crystal	space group	functional	result
LiBi₄Ta₃O₁₄	No. 15	r2SCAN meta-GGA	cell volume V (88 atoms) 1194 Å³
Dy₆SeO₁₂	No. 148	r2SCAN meta-GGA	volume of the conventional unit cell (hexagonal axes) 749.0 Å³; number of atoms in the cell 57
NaSbP2Se6	P21	r2SCAN+rVV10	cell volume (Z = 2) 510.8 Å³
Zr2N2Te	P-3m1	r2SCAN meta-GGA	volume of the unit cell (Z = 1) 83.94 Å³
K₂HgF₂Cl₂	No. 139	vdW-DF2	unit cell volume (Z = 2) 413.1 Å³
Sc₄GaC₂Bi	No. 187	PET-OMat-S (machine-learned potential)	unit cell volume (8 atoms) 146.1 Å³; volume per atom 18.27 Å³
CrMoO₃	No. 148	r2SCANh	cell volume V (hexagonal axes, 30 atoms) 311.4 Å³
Ba₄Rh	No. 64	r2SCAN+rVV10	cell volume V 1018 Å³; number of atoms in the cell 20
In₄HfSe₈	No. 160	r2SCAN+rVV10	unit cell volume (hexagonal axes) 1033 Å³; number of atoms in the cell 39
TiSiO4	P-3m1	WC	unit-cell volume (12 atoms) 245.4 Å³; volume per atom 20.45 Å³
Co₂AlSi₂	No. 164	r2SCAN meta-GGA	volume of the conventional unit cell 60.05 Å³; number of formula units Z 1
BaCo₃O₄	No. 10	r2SCAN+U	cell volume 98.64 Å³; number of atoms in the cell 8
ordered CdSe₀.₇₅S₀.₂₅	No. 215	DFT (PBEsol)	unit-cell volume (8 atoms) 218.7 Å³
Ta7Co	Pm-3	DFT (PBEsol)	unit cell volume (Z = 1) 135.8 Å³; volume per atom 16.98 Å³
MoAsI	No. 160	PBE+D3(BJ)	volume of the conventional unit cell (hexagonal axes, 9 atoms) 191.2 Å³
Y2Mg3Si2	C2/m	r2SCAN+rVV10	cell volume 307.0 Å³; number of atoms in the cell 14; volume per atom 21.93 Å³